Calculated properties

According to r²SCAN+rVV10, Rb2PuZrTe4 (P2/m) has a unit cell volume of 284.6 Å³ and a number of formula units Z of 1.